formula, space group, case, method, remark, result
ScTaS4, P2/m, electron transport, HSE06 + spin-orbit coupling, -, thermopower at 300 K for a doping level of 1e+18 cm⁻³ -522 μV/K; thermopower at 300 K for a doping level of 1e+19 cm⁻³ -329 μV/K; thermopower at 300 K for a doping level of 1e+20 cm⁻³ -169 μV/K; thermopower at 300 K for a doping level of 1e+21 cm⁻³ -44 μV/K
Os on amorphous HfSiO4, -, -, DFT-r2SCAN, a learned potential made the glass, vacuum work function of the separated metal slab 4.855 eV; work of adhesion W_ad for rigid separation 1.014 J m-2
Cs2FeF6, P-3m1, spins alternating (10-11) planes, DFT-r2SCAN, doubtful: it includes the strain energy of another functional's geometry, total energy with respect to the ferromagnetically initialised solution -102.6 meV per Fe atom
Co2MnGe, Fm-3m, -, DFT-r2SCAN, -, elastic stiffness constant C11 305 GPa; elastic stiffness constant C12 166 GPa; elastic stiffness constant C44 145 GPa
CoCl3F4, P-1, -, r2SCAN+U+rVV10, -, density of states at the Fermi energy 0.19 per eV per atom
CuZnGaSe3, Cm, "H in an interstitial position (H_i), growth conditions giving the lowest defect formation energy", r2SCAN with HSE06 band edges, -, energy of defect formation with the Fermi level at the gap centre 1.75 eV
calcite-type GaBO3, R-3c, -, DFT-r2SCAN, -, bulk modulus B 215 GPa
Mg6ZrO8, Fm-3m, "Al-for-Zr substitution (Al_Zr), growth conditions giving the lowest defect formation energy", r2SCAN with HSE06 band edges, "further charges may be stable; The perfect crystal gains by a distortion that a defect or a carrier set off in another calculation, so it is probably unstable at 0 K, and these numbers are for the undistorted form; Its formation energy is below zero at every Fermi level, so either the crystal takes up this defect in bulk, or a competing phase that would limit it isn't listed", defect formation energy at the valence band maximum (q = -1) 1.12 eV
ScHfAu, P4mm, -, DFT-r2SCAN, -, DOS at the Fermi level (SOC included) 0.74 per eV per atom
Rb2O2H2SeCl4, Cmc21, -, DFT-r2SCAN, -, "Pugh's ductility index (B/G) 1.87; speed of sound (longitudinal) 3.00 km/s; transverse sound velocity 1.68 km/s; mean acoustic wave velocity 1.87 km/s; Debye temperature θ_D 199 K; κ_ph,min 0.45 W/m-K"
SrNp2N4, Cmcm, -, DFT-r2SCAN, -, nearest-neighbour Np–N distance 2.03 Å; nearest-neighbour Sr–N distance 2.60 Å
FeIr, Pnma, -, DFT-r2SCAN, -, average Fe Bader charge 0.67 e; average Ir Bader charge -0.67 e